## Sc3Pd4Si4 (Immm)
DFT-r2SCAN results
states at the Fermi level per eV per atom of its element (Sc 3d): 0.81
states at the Fermi level per eV per atom of its element (Pd 4d): 0.27
states at the Fermi level per eV per atom of its element (Si 3p): 0.39

## ScInN2 (I41/amd)
PET-MAD-S 1.6 (machine-learned potential) results
lowest optical phonon at the zone centre (negative if imaginary): 150.1 cm⁻¹
mean lattice thermal conductivity at 300 K: 14.03 W/(m K)
lattice thermal conductivity across the c axis at 300 K: 14.25 W/(m K)
lattice thermal conductivity along the c axis at 300 K: 13.61 W/(m K)
mean lattice thermal conductivity at 300 K with a single isotope of each element: 14.04 W/(m K)

## baddeleyite (ZrO$_{2}$), ($\mathrm{N_{O}}$–$\mathrm{Nb_{Zr}}$) defect complex
DFT-r2SCAN results
lowest energy found relative to the nearest pair (charge 0, 4.63 Å apart): 0.43 eV
lowest energy found relative to the nearest pair (charge 0, 4.94 Å apart): 0.45 eV

## Au4 Ba3 Pd2 (C2/m, monoclinic)
DFT-r2SCAN results
volume: 27.6 Å³/atom

## N2 O1 Si2 (Cmc2$_{1}$, orthorhombic), ($\mathrm{F_{O}}$–$\mathrm{F_{O}}$) defect complex
PBE0 results
binding energy (positive if they attract) (F_O(+1) + F_O(+1) → F_O–F_O(+2)): -0.47 eV
binding energy (positive if they attract) (F_O(-1) + F_O(+1) → F_O–F_O(0)): 0.71 eV
binding energy (positive if they attract) (F_O(-1) + F_O(-1) → F_O–F_O(-2)): -0.48 eV

## Ti6IrSe2 (P-62m)
DFT-r2SCAN results
nearest neighbours (Ti–Ir): 2.50 Å
nearest neighbours (Ti–Se): 2.63 Å

## Sc3SbO7 (P21)
DFT-HSE06 results
net moment: 0.00 μB/atom

## Sb1 Sc1 Te3 (Pnma, orthorhombic), point defect $\mathrm{Te_{Sb}}$
r2SCAN+rVV10 with HSE06 band edges results
zero phonon line (electron capture at charge +1): 0.62 eV
relaxation energy (electron capture at charge +1): 0.32 eV
mean phonon energy (electron capture at charge +1): 10 meV
lower bound on the Huang Rhys factor (electron capture at charge +1): 33.2
classical barrier to nonradiative capture (electron capture at charge +1): 0.07 eV